Computed values

Calculations on hole transport in Cu2InGaSe4 [I-4] with r²SCAN + spin-orbit coupling (remark: The undoped crystal's own electrons and holes change the coefficient by 10 μV/K or more up to 10¹⁹ per cm³ at 600 K and up to 10²⁰ at 900 K, and the second set's often at heavier doping and lower temperature too. Those values, of which some even have their sign reversed, hang on the gap, and on giving electrons and holes the same relaxation time. r2SCAN usually makes a gap too narrow. HSE06 gives these bands a gap of 1.03 eV) yield a Seebeck coefficient at 900 K (doping 1e+18 per cm³) of -112 μV/K, a Seebeck coefficient at 900 K (doping 1e+19 per cm³) of 61 μV/K, a Seebeck coefficient at 900 K (doping 1e+20 per cm³) of 327 μV/K and a Seebeck coefficient at 900 K (doping 1e+21 per cm³) of 164 μV/K. With r²SCAN + spin-orbit coupling, we obtain for holes in La2Zn6Ge3 [P-62m] (remark: The undoped crystal's own electrons and holes change the coefficient by 10 μV/K or more up to 10²⁰ per cm³ at 300 K, up to 10²⁰ at 600 K and up to 10²¹ at 900 K, and the second set's often at heavier doping and lower temperature too. Those values, of which some even have their sign reversed, hang on the overlap, and on giving electrons and holes the same relaxation time. r2SCAN can close a real gap. HSE06 gives these bands no gap) a Seebeck coefficient at 900 K (doping 1e+18 per cm³) of -25 μV/K, a Seebeck coefficient at 900 K (doping 1e+19 per cm³) of -24 μV/K, a Seebeck coefficient at 900 K (doping 1e+20 per cm³) of -15 μV/K and a Seebeck coefficient at 900 K (doping 1e+21 per cm³) of 64 μV/K. With r²SCAN + spin-orbit coupling, we obtain for n-type conduction in Cs4Mg3H10 [Cmce] a Seebeck coefficient at 900 K (doping 1e+18 per cm³) of -653 μV/K, a Seebeck coefficient at 900 K (doping 1e+19 per cm³) of -455 μV/K, a Seebeck coefficient at 900 K (doping 1e+20 per cm³) of -263 μV/K and a Seebeck coefficient at 900 K (doping 1e+21 per cm³) of -103 μV/K. With r²SCAN + spin-orbit coupling, we obtain for n-type conduction in PtSnSe [Pca2_1] (remark: The undoped crystal's own electrons and holes change the coefficient by 10 μV/K or more up to 10¹⁸ per cm³ at 600 K and up to 10¹⁹ at 900 K, and the second set's often at heavier doping and lower temperature too. Those values hang on the gap, and on giving electrons and holes the same relaxation time. r2SCAN usually makes a gap too narrow. HSE06 gives these bands a gap of 0.67 eV) a Seebeck coefficient at 900 K (doping 1e+18 per cm³) of -119 μV/K, a Seebeck coefficient at 900 K (doping 1e+19 per cm³) of -249 μV/K, a Seebeck coefficient at 900 K (doping 1e+20 per cm³) of -223 μV/K and a Seebeck coefficient at 900 K (doping 1e+21 per cm³) of -102 μV/K. Calculations on n-type conduction in C8H6CdClN3O3S [P2_1] with r²SCAN + spin-orbit coupling (remark: The electrons are so heavy that they may hop rather than move in bands, which the calculation assumes) yield a Seebeck coefficient at 900 K (doping 1e+18 per cm³) of -789 μV/K, a Seebeck coefficient at 900 K (doping 1e+19 per cm³) of -591 μV/K, a Seebeck coefficient at 900 K (doping 1e+20 per cm³) of -391 μV/K and a Seebeck coefficient at 900 K (doping 1e+21 per cm³) of -184 μV/K. With r²SCAN + spin-orbit coupling, we obtain for hole transport in Ag2S3 [Fdd2] (remark: The undoped crystal's own electrons and holes change the coefficient by 10 μV/K or more up to 10¹⁸ per cm³ at 900 K, and the second set's often at heavier doping and lower temperature too. Those values hang on the gap, and on giving electrons and holes the same relaxation time. r2SCAN usually makes a gap too narrow. HSE06 gives these bands a gap of 1.71 eV) a Seebeck coefficient at 900 K (doping 1e+18 per cm³) of 527 μV/K, a Seebeck coefficient at 900 K (doping 1e+19 per cm³) of 381 μV/K, a Seebeck coefficient at 900 K (doping 1e+20 per cm³) of 195 μV/K and a Seebeck coefficient at 900 K (doping 1e+21 per cm³) of 62 μV/K. Calculations on hole transport in Cu6SnWS8 [F-43m] with r²SCAN + spin-orbit coupling (remark: The undoped crystal's own electrons and holes change the coefficient by 10 μV/K or more up to 10¹⁸ per cm³ at 600 K and up to 10¹⁹ at 900 K, and the second set's often at heavier doping and lower temperature too. Those values hang on the gap, and on giving electrons and holes the same relaxation time. r2SCAN usually makes a gap too narrow. HSE06 gives these bands a gap of 1.60 eV) yield a Seebeck coefficient at 900 K (doping 1e+18 per cm³) of 66 μV/K, a Seebeck coefficient at 900 K (doping 1e+19 per cm³) of 535 μV/K, a Seebeck coefficient at 900 K (doping 1e+20 per cm³) of 376 μV/K and a Seebeck coefficient at 900 K (doping 1e+21 per cm³) of 186 μV/K. With HSE06 + spin-orbit coupling, we obtain for n-type conduction in lead monoselenide [Cmcm] a Seebeck coefficient at 900 K (doping 1e+18 per cm³) of -473 μV/K, a Seebeck coefficient at 900 K (doping 1e+19 per cm³) of -448 μV/K, a Seebeck coefficient at 900 K (doping 1e+20 per cm³) of -264 μV/K and a Seebeck coefficient at 900 K (doping 1e+21 per cm³) of -109 μV/K. With HSE06 + spin-orbit coupling, we obtain for holes in HgZnTe2 [Cm] a Seebeck coefficient at 900 K (doping 1e+18 per cm³) of 505 μV/K, a Seebeck coefficient at 900 K (doping 1e+19 per cm³) of 392 μV/K, a Seebeck coefficient at 900 K (doping 1e+20 per cm³) of 212 μV/K and a Seebeck coefficient at 900 K (doping 1e+21 per cm³) of 75 μV/K. With HSE06 + spin-orbit coupling, we obtain for hole transport in InPSe3S [P1] a Seebeck coefficient at 900 K (doping 1e+18 per cm³) of 715 μV/K, a Seebeck coefficient at 900 K (doping 1e+19 per cm³) of 517 μV/K, a Seebeck coefficient at 900 K (doping 1e+20 per cm³) of 327 μV/K and a Seebeck coefficient at 900 K (doping 1e+21 per cm³) of 165 μV/K. With HSE06 + spin-orbit coupling, we obtain for holes in SrZnSbF [P4/nmm] a Seebeck coefficient at 900 K (doping 1e+18 per cm³) of -61 μV/K, a Seebeck coefficient at 900 K (doping 1e+19 per cm³) of 143 μV/K, a Seebeck coefficient at 900 K (doping 1e+20 per cm³) of 249 μV/K and a Seebeck coefficient at 900 K (doping 1e+21 per cm³) of 102 μV/K. With HSE06 + spin-orbit coupling, we obtain for hole transport in BaTe2F10 [C2/c] a Seebeck coefficient at 900 K (doping 1e+18 per cm³) of 814 μV/K, a Seebeck coefficient at 900 K (doping 1e+19 per cm³) of 615 μV/K, a Seebeck coefficient at 900 K (doping 1e+20 per cm³) of 417 μV/K and a Seebeck coefficient at 900 K (doping 1e+21 per cm³) of 217 μV/K.